According to r²SCAN, Sr2SiS4 (P21) has a volume per atom of 24.8 Å^3/atom.

At the r²SCAN level, LiBiO2 (Pccm) shows an E_form of -1.60 eV/atom.